Simulation summary

crystal  space group  case  functional  result
Ni₂Pd₃Pt₂  C2/m  -  r2SCAN  Ni 3d partial density of states at the Fermi level per eV per Ni atom 0.82; Pd 4d partial density of states at the Fermi level per eV per Pd atom 0.68; Pt 5d partial density of states at the Fermi level per eV per Pt atom 0.72
Ba4InNbO8  Cmmm  (111) surface, ending in O over 2 Ba, from the bulk band edges  HSE06  conduction band minimum below the vacuum level 0.0 eV
LaPdCuSn2  P4/nmm  (100) surface, 4.5 Å film  r2SCAN  γ_surf 1.0 J/m²
half-Heusler ZrCoBi  -  -  r2SCAN  bandgap pressure coefficient αP 5.6 meV/GPa; calculated bandgap volume deformation potential αV -0.73 eV; calculated logarithmic volume derivative of the minimum direct bandgap -2.54 eV; bulk modulus 131 GPa